Simulation summary

| Formula | Space group | Case | Theory | Remark | Result |
|---|---|---|---|---|---|
| CaAg4Al8 | I4/mmm | - | r2SCAN | - | Al–Al nearest-neighbor distance 2.67 Å; nearest-neighbour Ag–Al distance 2.68 Å; nearest-neighbour Ca–Al distance 3.24 Å |
| Sr₂Mn₃Sb₂O₂ | I4/mmm, No. 139 | - | r2SCAN | - | avg. Bader charge (Sr) 1.51 e; avg. Bader charge (Mn) 0.86 e; avg. Bader charge (Sb) -1.35 e; avg. Bader charge (O) -1.45 e |
| NbMo₇ | P4/mmm, No. 123 | - | r2SCAN | - | electron-phonon resistivity at 300 K 7 μΩ·cm |
| LaRuGeSi₂ | I4mm, No. 107 | - | r2SCAN | - | unscreened plasma frequency 4.06 eV; root-mean-square Fermi velocity 5.49 ×10⁵ m/s; λ × ρ0 17.8 ×10⁻¹⁶ Ω m²; minimum plasma energy ħω_p 3.63 eV; plasma frequency along the direction where it is highest 4.81 eV; resistivity–mean free path product along the best axis 12.8 ×10⁻¹⁶ Ω m² |
| Ti₄NiZn | P4/mmm, No. 123 | - | r2SCAN | - | wavelength at the reflectance minimum 420 nm; dip reflectance 44 % |
| Rb₂NaAgTiSe₄ | C222, No. 21 | - | PBEsol | - | B0 19 GPa |
| LiSrRhF₆ | P312, No. 149 | - | r2SCAN | - | calculated smallest direct band-gap energy Eg,dir 2.79 eV |
| Ca₃Au₈Si₃ | P1̄, No. 2 | neutral V(Au) defect (site 2 of 4), 28-site supercell, all Δμ = 0 relative to the elemental phases | PET-OMat-S (machine-learned potential) | - | E_f 1.0 eV |
| CaTiNi₂ | P4/mmm, No. 123 | - | r2SCAN | - | L* value 79; CIELAB a* -6; b* coordinate in CIELAB colour space 16; C* (CIELAB color) 17 |
| Zr₃FeCo₈ | R3m, No. 160 | - | r2SCAN | - | avg. Bader charge (Zr) 1.46 e; avg. Bader charge (Fe) 0.14 e; avg. Bader charge (Co) -0.57 e |
| SrCaF₄ | P4/mmm, No. 123 | - | r2SCAN | - | Vzz(Sr) -2.55 ×10²¹ V/m²; strontium electric field gradient (EFG) asymmetry parameter 0.00; magnitude of the Sr quadrupole coupling constant 18.8 MHz; highest-frequency Sr NQR line 3.14 MHz; Vzz(Ca) 0.73 ×10²¹ V/m²; calcium electric field gradient (EFG) asymmetry parameter 0.00 |
| Zn₂Mo₃O₈ | P6₃mc, No. 186 | - | r2SCAN and r2SCAN+U | signs depend on the cell's orientation | electronic contribution to the electro-optic coefficient r51 1.42 pm/V; electronic contribution to the electro-optic coefficient r13 0.91 pm/V; electronic contribution to the electro-optic coefficient r33 -0.48 pm/V |
| Rb₂CuAlP₂ | Ibam, No. 72 | - | r2SCAN+rVV10 | - | nearest-neighbour Al–P distance 2.42 Å; nearest-neighbour Cu–P distance 2.50 Å; nearest-neighbour Rb–P distance 3.23 Å |
| B-type dysprosia | - | temperature: 300 K | r2SCAN | - | κL along a 3.6 W/mK; κL,b 4.2 W/mK; lattice thermal conductivity κl in the c direction 3.4 W/mK |
| CdZnTe₂ | P3m1, No. 156 | N(Te) defect, 1b site (1/3, 2/3, 0.85), under the growth conditions most favorable for the defect | r2SCAN+rVV10 with HSE06 band edges | - | defect formation energy at the valence band maximum (q = 0) 2.82 eV; defect formation energy at the valence band maximum (q = -1) 2.90 eV |
| CuBSe₂ | Pna2₁, No. 33 | Seᵢ defect | r2SCAN with HSE06 band edges | - | (0/2-) thermodynamic transition level above the valence band edge 1.93 eV; (0/2-) thermodynamic transition level below the conduction band edge 0.67 eV |